Computed values

1. vacancy-ordered double perovskite cesium hexabromotellurate(IV): HSEsol unit cell volume (Z = 4) 1293 Å³, volume per atom 35.93 Å³
2. Li2MgSn (space group F-43m): sX-LDA unit cell volume (Z = 4) 296.0 Å³